Computed values

Task: estimate the r²SCAN result for rhombohedral BiO6Sr3 (R-3, #148) (uniaxial strain ε = +1% along [0001]).
Answer: average lateral strain -0.197 %

Task: estimate the r²SCAN result for β-Si3N4 (P63/m) (+1% uniaxial strain along [0001]).
Answer: average lateral strain -0.179 %

Task: estimate the r²SCAN result for tetragonal La4Se3Sn (I4/mmm, #139) (uniaxial strain ε = -2.25% along [110]).
Answer: average lateral strain 0.712 %